Calculated properties

* InAsSe₃ [C2/m], Hᵢ, at the defect's most favorable μ limit: r2SCAN+rVV10 with HSE06 band edges formation energy (charge +1, Fermi level at VBM) 0.46 eV, formation energy (charge -1, Fermi level at VBM) 1.66 eV
* 2H-CuInO2 [P63/mmc], Cu vacancy, in the growth that favours it most: r2SCAN with HSE06 band edges formation energy (charge 0, Fermi level at VBM) 2.03 eV, formation energy (charge -1, Fermi level at VBM) 2.13 eV
* CaMg3GeN4 [Cm], Mg on Ca's site, in equilibrium with the phases into which the crystal would decompose: r2SCAN with HSE06 band edges formation energy (charge 0, Fermi level at VBM) 1.15 eV
* lead tetraborate [Pmn2₁], Tl(Pb), at the defect's most favorable μ limit: r2SCAN with HSE06 band edges formation energy (charge +1, Fermi level at VBM) 0.03 eV, formation energy (charge 0, Fermi level at VBM) 1.12 eV, formation energy (charge -1, Fermi level at VBM) 2.79 eV
* rock-salt lead selenide, Seᵢ, at the defect's most favorable μ limit: r2SCAN+rVV10 with HSE06 band edges formation energy (charge +2, Fermi level at VBM) 1.73 eV, formation energy (charge +1, Fermi level at VBM) 1.74 eV, formation energy (charge 0, Fermi level at VBM) 1.72 eV, formation energy (charge -2, Fermi level at VBM) 3.52 eV
* Sb₄Se₃S₃ [Pmc2₁], Sᵢ, at the defect's most favorable μ limit: r2SCAN+rVV10 with HSE06 band edges formation energy (charge +2, Fermi level at VBM) 0.08 eV, formation energy (charge +1, Fermi level at VBM) 0.67 eV, formation energy (charge 0, Fermi level at VBM) 1.00 eV, formation energy (charge -1, Fermi level at VBM) 2.62 eV, formation energy (charge -2, Fermi level at VBM) 3.17 eV
* olivine-type Mg₂GeS₄, V(Mg), Wyckoff 4c, x = 0.23, y = 0.25, z = 0.5, in the chemical potential limit that most favors the defect: r2SCAN with HSE06 band edges (remark: further charges may be stable) formation energy (charge +2, Fermi level at VBM) 0.80 eV, formation energy (charge 0, Fermi level at VBM) 2.23 eV, formation energy (charge -1, Fermi level at VBM) 3.50 eV, formation energy (charge -2, Fermi level at VBM) 4.84 eV
* orthorhombic calcium zirconate [Pnma], La(Ca), at the defect's most favorable μ limit: r2SCAN with HSE06 band edges (remark: further charges may be stable) formation energy (charge +1, Fermi level at VBM) -4.60 eV